First-principles data

compound, symmetry, method, remark, net moment [μB/formula unit]
V2GeO6, C2/m, HSE, other calculations of this phase find no net moment, 2.00
Al2BaP2Rh4, I4/mmm, r²SCAN, -, 0.00
Ge4As2Te7, R-3m, r2SCAN+rVV10, -, 0.00
IrOs3Si4, R3, r²SCAN, the magnetic order is undecided, 0.9
O3V2, Ia-3, HSE, -, 0.00
FeCoB2, Pmc21, r²SCAN, other calculations of this phase find no net moment, 1.13
CsInO2, Pbca, r²SCAN, -, 0.00
Ag23AuO32P8, I-4, r2SCANh, -, 0.00